1. BaAg2SiTe3Se (P1): r²SCAN+rVV10 elastic constant C45 2.0 GPa, elastic constant C46 2.6 GPa, elastic constant C56 -3.5 GPa
2. ottemannite Sn2S3: r²SCAN+rVV10 highest lattice vibrational frequency 323 1/cm, mean phonon frequency 186 1/cm, θ_D (from mean phonon frequency) 357 K, largest frequency gap in the phonon band structure 16 1/cm, zero-point energy 34.6 meV/atom, specific isochoric heat capacity c_v at T = 298 K 0.345 kJ/(kg K)